Simulation summary

With r²SCAN+U, we obtain for CoGeF<sub>6</sub> (R-3) a total magnetic moment of 0.00 μB/formula unit.